Calculated properties

Formula & Space group & Functional & Result \\
\hline
AuCu3-type YTl$_{3}$ & Pm$\bar{3}$m & DFT (r2SCAN) & orbital-resolved DOS at E$_{F}$ for Y 4d (eV⁻¹ per Y atom) 0.72; orbital-resolved DOS at E$_{F}$ for Tl 6s (eV⁻¹ per Tl atom) 0.074; orbital-resolved DOS at E$_{F}$ for Tl 6p (eV⁻¹ per Tl atom) 0.31 \\
TaNbAu4 & Cmmm & DFT (r2SCAN) & orbital-resolved DOS at E$_{F}$ for Ta 5d (eV⁻¹ per Ta atom) 1.01; orbital-resolved DOS at E$_{F}$ for Nb 4d (eV⁻¹ per Nb atom) 1.14; orbital-resolved DOS at E$_{F}$ for Au 5d (eV⁻¹ per Au atom) 0.13 \\